[r2SCAN] monoclinic Ba₈SiGe₃O₁₆ [Pm, No. 6]: ΔEf = -2.85 eV per atom
[r2SCAN] rhombohedral RbYTe₂ [R3m, No. 160]: ΔEf = -1.66 eV per atom
[r2SCAN] hexagonal SnNbSe₂ [P6̄m2, No. 187]: ΔEf = -0.76 eV per atom
[MACE-MPA-0 (machine-learned potential)] orthorhombic Ta₂Ti₃WMo₁₀ [Pmmm, No. 47]: ΔEf = -0.13 eV per atom
[WC] trigonal SnGe₄Si [P3m1, No. 156] (remark: doubtful: it includes the strain energy of another functional's geometry): ΔEf = 0.06 eV per atom
[r2SCAN] Y2Mg2Ag [I4/mmm]: ΔEf = -0.17 eV per atom
[r²SCAN+rVV10] Pt2SnH2 [I4/mmm]: ΔEf = 0.09 eV per atom
[r2SCAN] cubic Ni₄Al₃Ge [Im3̄m, No. 229]: ΔEf = -0.52 eV per atom
[r2SCAN] orthorhombic MgZr₃As₄ [Cmmm, No. 65]: ΔEf = -1.14 eV per atom
[SevenNet-l3i5 (machine-learned potential)] CaInGeH [P3m1] (remark: doubtful: it relaxed to a cell whose proportions differ from the given one's by over 8%): ΔEf = -0.28 eV per atom
[LDA] orthorhombic Ca₂SnSe₂S [Imm2, No. 44] (remark: doubtful: it includes the strain energy of another functional's geometry): ΔEf = -1.56 eV per atom
[r²SCAN+rVV10] C7H10N2O6 [C2/c]: ΔEf = -0.63 eV per atom
[r2SCAN] BaCa2Cu2Al2 [R-3m]: ΔEf = -0.14 eV per atom
[r2SCAN] trigonal NaTi₂N₃ [P3̄m1, No. 164]: ΔEf = -1.50 eV per atom
[r2SCAN] orthorhombic V₂Fe₂Co [Cmc2₁, No. 36]: ΔEf = 0.06 eV per atom
[r²SCAN+rVV10] C5H18CeClO10 [P-1]: ΔEf = -1.08 eV per atom
[r2SCAN] Ca3Pt2Ga9 [Immm]: ΔEf = -0.64 eV per atom
[HSE06+D3] CsPbI2Br [Pnma]: ΔEf = -1.22 eV per atom
[WC] SrAuSn [P63/mmc] (remark: doubtful: it relaxed to a cell whose proportions differ from the given one's by over 8%): ΔEf = -0.72 eV per atom
[r²SCAN+rVV10] cubic Cs₂KPuI₆ [Fm3̄m, No. 225]: ΔEf = -1.60 eV per atom
[r2SCAN] tetragonal MgTiNb [P4/nmm, No. 129]: ΔEf = 0.05 eV per atom
[r2SCAN] cubic Zr₆Os₇Ga₁₆ [Fm3̄m, No. 225]: ΔEf = -0.40 eV per atom
[r2SCAN] trigonal KGeVCl₆ [P312, No. 149]: ΔEf = -1.52 eV per atom
[r²SCAN+rVV10] trigonal RbAgZrCl₆ [P3̄1c, No. 163]: ΔEf = -1.88 eV per atom